{"formula": "Ta10O11", "sg": "P4/mmm", "xc": "r2SCAN", "total magnetic moment per formula unit [μ_B]": 0.00}
{"formula": "PuRu3C", "sg": "Pm-3m", "xc": "r2SCAN", "total magnetic moment per formula unit [μ_B]": 0.00}
{"formula": "GdCuZn", "sg": "Imm2", "xc": "PBE", "total magnetic moment per formula unit [μ_B]": 7.25}
{"formula": "RuPt2Au2", "sg": "R-3m", "xc": "r2SCAN", "total magnetic moment per formula unit [μ_B]": 0.00}
{"formula": "VSnS3Se", "sg": "Ima2", "xc": "r2SCAN", "remark": "another spin order may be lower", "total magnetic moment per formula unit [μ_B]": 1.14}
{"formula": "ilmenite-type MnGeO3", "sg": "R-3", "xc": "r2SCAN+U", "total magnetic moment per formula unit [μ_B]": 0.00}
{"formula": "MnPdSb6", "sg": "C2/m", "xc": "r2SCAN+rVV10", "total magnetic moment per formula unit [μ_B]": 0.00}
{"formula": "Ti4Fe2IrRh", "sg": "P4/mmm", "xc": "r2SCAN", "remark": "another spin order may be lower", "total magnetic moment per formula unit [μ_B]": 1.63}
{"formula": "wolframite-type ZnWO4", "xc": "B3LYP", "total magnetic moment per formula unit [μ_B]": 0.00}
{"formula": "LaFe2Si", "sg": "R-3m", "xc": "rSCAN", "remark": "other calculations of this phase find no net moment", "total magnetic moment per formula unit [μ_B]": 3.48}
{"formula": "FeCoSi", "sg": "Pnma", "xc": "r2SCAN", "total magnetic moment per formula unit [μ_B]": 3.23}
{"formula": "SrAg2Au4", "sg": "I4/mmm", "xc": "r2SCAN", "total magnetic moment per formula unit [μ_B]": 0.00}